## Cd2Zr3O8 (space group C2/m)
r2SCAN results
volume of the unit cell: 370.6 Å³
number of atoms in the cell: 26

## C2H7ClN4O4Te (space group P-1)
r²SCAN+D3(BJ) results
cell volume V: 434.7 Å³
number of formula units Z: 2
volume per atom: 11.44 Å³

## CsY2TlTe4 (space group P-6m2)
MACE-MPA-0 (machine-learned potential) results
unit cell volume (Z = 1): 304.0 Å³

## indium(III) selenide (space group Cc)
r²SCANh results
volume of the conventional unit cell: 599.0 Å³
number of formula units Z: 4

## AlVO4 (space group P-1)
PBEsol results
unit cell volume (Z = 6): 426.6 Å³

## TiTc2Si (space group Fm-3m)
r2SCAN results
volume of the unit cell (Z = 4): 219.5 Å³

## SrLaAg2Ga2 (space group P-3m1)
vdW-DF-cx results
unit cell volume (6 atoms): 146.2 Å³
volume per atom: 24.36 Å³

## Nb2RhAl3 (space group P63/mmc)
PET-MAD-S 1.6 (machine-learned potential) results
conventional cell volume (Z = 2): 184.3 Å³

## Ca3GeO (space group Imma)
HSE06 results
cell volume (20 atoms): 420.3 Å³

## TeI3Br (space group Immm)
optB86b-vdW results
conventional cell volume (Z = 4): 765.0 Å³

## SrCu3Ga (space group I4mm)
r²SCAN+D3(BJ) results
volume of the conventional unit cell: 177.1 Å³
number of formula units Z: 2

## Ti5Al2 (space group C2/m)
r2SCAN results
unit cell volume: 232.1 Å³
number of formula units Z: 2

## VRuSi (space group I4mm)
optB88-vdW results
unit cell volume: 78.81 Å³
number of atoms in the cell: 6

## MgCoOS (space group P63mc)
r²SCAN+rVV10 results
cell volume: 112.5 Å³
number of atoms in the cell: 8
volume per atom: 14.06 Å³

## WAlO4 (space group Cmmm)
PBEsol results
conventional cell volume: 119.3 Å³
number of formula units Z: 2

## Ba2TlTaO6 (space group Fm-3m)
MACE-MPA-0+D3(BJ) (machine-learned potential) results
volume of the unit cell (40 atoms): 613.7 Å³

## Mg4ZrSnO8 (space group P2/m)
PBEsol results
cell volume: 157.9 Å³
number of formula units Z: 1

## Ti7Ta5Pd16 (space group Pmmm)
r2SCAN results
unit-cell volume (28 atoms): 439.3 Å³

## antifluorite potassium telluride
PBEsol+D3(BJ) results
volume of the conventional unit cell (Z = 4): 498.4 Å³

## Hg2PCl (space group R3m)
LDA results
unit cell volume (hexagonal axes): 316.1 Å³
number of formula units Z: 3
volume per atom: 26.34 Å³

## Sc2SiTe (space group R-3m)
PET-OMat-S (machine-learned potential) results
cell volume V (hexagonal axes): 277.8 Å³
number of atoms in the cell: 12

## HgZn2SSe2 (space group I-4m2)
HSE06 results
unit cell volume (Z = 2): 287.4 Å³
volume per atom: 23.95 Å³

## CoTi (space group P-3m1)
PBEsol results
conventional cell volume (Z = 3): 79.66 Å³

## Ag7FeCr8Zr8S32 (space group Fmm2)
r2SCAN results
unit cell volume (Z = 4): 4572 Å³

## iron (space group Fm-3m)
EAM (force field) results
cell volume V: 47.77 Å³
number of atoms in the cell: 4

## ZrCu2Cd (space group Fm-3m)
MS2 results
unit cell volume: 251.5 Å³
number of atoms in the cell: 16

## 3R-molybdenum ditelluride
r²SCAN+rVV10 results
unit-cell volume (hexagonal axes): 232.4 Å³
number of formula units Z: 3

## InAl3As2Sb2 (space group P3m1)
HSE06 results
volume of the conventional unit cell: 218.7 Å³
number of formula units Z: 1

## CuV2F12 (space group P-1)
PET-OMat-S+D3(BJ) (machine-learned potential) results
conventional cell volume (15 atoms): 196.1 Å³

## MgGeCSe (space group Pmm2)
PET-MAD-S 1.6 (machine-learned potential) results
unit cell volume: 72.54 Å³
number of formula units Z: 1

## silica (space group Pccn)
PBEsol results
unit cell volume (24 atoms): 335.0 Å³

## AuZn (space group P213)
LDA results
volume of the unit cell (Z = 4): 120.1 Å³